Simulation summary

trigonal Zn2EuPAs (P3m1) by revPBE (remark: another spin order may be lower) => net magnetic moment 6.98 μB/formula unit
rhombohedral CuFe3Sb12 (R-3) by r²SCAN => net magnetic moment 0.00 μB/formula unit
rhombohedral PRhF6 (R-3) by WC (remark: another spin order may be lower) => net magnetic moment per formula unit 2.0 μB
CoAu (P4/mmm) by RPBE (remark: another spin order may be lower) => magnetic moment 1.85 μB/formula unit
tetragonal GaFeNiO4 (P4122) by r²SCAN => net moment 0.00 μB per formula unit
LiAl2 (P4/nmm) by GGA-PBEsol => total spin moment 0.00 μB/formula unit
Sr3Al2N4 (Pnna) by r²SCAN => total spin moment per formula unit 0.00 μB
tetragonal PdMoZr2 (P4/mmm) by r²SCAN => net magnetic moment 0.00 μB/formula unit
rhombohedral Pb2SbI (R-3m) by r²SCAN+rVV10 => magnetic moment per formula unit 0.00 μB
triclinic Ru8AgSr7F48 (P-1) by r²SCAN (remark: the magnetic order is undecided) => net moment 17.00 μB per formula unit
trigonal Ga3CuPr2 (P3m1) by GGA-PBEsol (remark: 4f moments left out) => magnetic moment per formula unit 0.00 μB
orthorhombic Pd16Nb7Ta3 (Pmmm) by r²SCAN => net moment 0.00 μB per formula unit
monoclinic VSrLiO4 (P21/c) by r²SCAN => total magnetic moment 0.00 μB per formula unit
Pb4Ta2O9 (P3) by r²SCAN => magnetic moment 0.00 μB/formula unit
Ti4AlN3 MAX phase by GGA-PBE => total spin moment 0.00 μB per formula unit
monoclinic NpIn2I4Br2 (C2/m) by r²SCAN+rVV10 => total magnetic moment 3.00 μB/formula unit
trigonal Ho2O2Se (P-3m1) by GGA-PBE (remark: 4f moments left out) => magnetic moment 0.00 μB/formula unit
monoclinic SnHfLu2S6 (Pm) by r²SCAN+rVV10 => total magnetic moment 0.00 μB/formula unit
trigonal Ag3RbCs2 (P-3m1) by r²SCAN => total magnetic moment 0.00 μB per formula unit
La2HfO4 (I4/mmm) by r²SCAN => magnetic moment 0.00 μB per formula unit
tetragonal PtNi3Fe3 (I4mm) by EV93 (remark: another spin order may be lower) => net moment 10.49 μB per formula unit
cubic Ru2Mg (Fd-3m) by DFT-LDA => magnetic moment 0.01 μB per formula unit
tetragonal Si2Te3I2 (P-4) by r²SCAN+D4 => net moment 0.00 μB/formula unit
GdPaO4 (P4/mmm) by r²SCAN => net magnetic moment 0.00 μB per formula unit
Mn9(PO4)8 (P-1) by r²SCAN+U => total spin moment 3.00 μB per formula unit
tetragonal InCsO2 (I-42d) by r²SCAN+rVV10 => net moment 0.00 μB/formula unit
trigonal Ga8Mg7PbSe12S8 (P3m1) by HSE06+D3 => net magnetic moment per formula unit 0.00 μB
CuNi4O5 (I4/m) by r²SCAN+U => total magnetic moment per formula unit 0.00 μB
trigonal V2HfS3Se3 (P3m1) by EV93 (remark: another spin order may be lower) => total spin moment 2.09 μB per formula unit
Y2TiIn2 (Immm) by LAK (remark: another spin order may be lower) => total magnetic moment per formula unit 2.14 μB
Co2Pt2Al (C2/m) by optB88-vdW (remark: another spin order may be lower) => net moment 3.06 μB/formula unit
triclinic MoMn2Se4 (P1) by r²SCAN => total magnetic moment per formula unit 0.00 μB